DFT results

crystal	symmetry	functional	remark	result
I4/mcm CuAl2(211) on Pm-3m RbCaF3(110)	-	r2SCAN+rVV10	-	closest atomic contact across the interface 1.78 angstrom; dipole potential step across the interface 1.34 eV
tetragonal Ga4SnSb2Se	I-42m	r2SCAN+rVV10 and r2SCAN	signs depend on the cell's orientation	piezoelectric strain constant d14 -9.3 pC/N; piezoelectric strain constant d36 -7.7 pC/N